Calculated properties

According to r²SCAN+rVV10, PoSe₄Tl₄ (space group C2/m) has a formation energy relative to the convex hull of 0.0 meV/atom, an energy of cohesion of 2.90 eV per atom, a calculated density of 8.35 g/cm³ and a formation energy with SOC of -0.301 eV per atom.